Calculated properties

compound  symmetry  method  remark  result
TiVMoSe5  Pmn21  r2SCAN+rVV10  -  maximum magnetic moment on an individual atom 1.74 μB; saturation magnetization 0.00 T; Fermi-level spin polarization magnitude 0.00 %; E(lowest non-FM order) − E(FM) -37 meV per magnetic atom
U3P2S  P-3m1, trigonal  DFT (r2SCAN)  -  maximum magnetic moment on an individual atom 2.32 μB; saturation magnetization 0.69 T; Fermi-level spin polarization magnitude 10 %; E(lowest non-FM order) − E(FM) 34 meV per magnetic atom
CoNi6Al  P4/mmm, tetragonal  DFT (r2SCAN)  -  maximum magnetic moment on an individual atom 2.10 μB; saturation magnetization 0.72 T; Fermi-level spin polarization magnitude 63 %; E(lowest non-FM order) − E(FM) 16.7 meV per magnetic atom
IrAsO5  P-1, triclinic  r2SCAN+rVV10  -  maximum magnetic moment on an individual atom 0.60 μB; saturation magnetization 0.00 T; Fermi-level spin polarization magnitude 0.00 %; E(lowest non-FM order) − E(FM) -50 meV per magnetic atom
CaFeO(AsO4)  C2/c  r2SCAN+U  -  maximum magnetic moment on an individual atom 3.83 μB; saturation magnetization 0.00 T; E(lowest non-FM order) − E(FM) -140 meV per magnetic atom
TiVO4  Cm  r2SCAN+U  -  maximum magnetic moment on an individual atom 0.76 μB; saturation magnetization 0.17 T; E(lowest non-FM order) − E(FM) 2 meV per magnetic atom
Ca3YNi8  R3m  DFT (r2SCAN)  the magnetic order is undecided  maximum magnetic moment on an individual atom 0.22 μB; saturation magnetization 0.09 T; Fermi-level spin polarization magnitude 32 %; E(lowest non-FM order) − E(FM) 2 meV per magnetic atom
Fe3Ni24AlSi4  Pm-3m, cubic  DFT (r2SCAN)  -  maximum magnetic moment on an individual atom 3.22 μB; saturation magnetization 0.66 T; Fermi-level spin polarization magnitude 60 %; E(lowest non-FM order) − E(FM) 40 meV per magnetic atom